Simulation summary

amorphous C42Si35H23 at 2.383 g/cm³ | r2SCAN+rVV10 (remark: a learned potential made the glass) | cell pressure: -4.1 GPa
amorphous silicon-carbon-nitrogen-hydrogen (35 at.% Si, 11 at.% C, 33 at.% N and 21 at.% H, 2.278 g/cm3) | r2SCAN+rVV10 (remark: a learned potential made the glass) | cell pressure: -3.2 GPa
amorphous silicon-nitrogen-hydrogen (69 at.% Si, 16 at.% N and 15 at.% H, 2.211 g/cm3) | r2SCAN+rVV10 (remark: a learned potential made the glass) | cell pressure: -1.0 GPa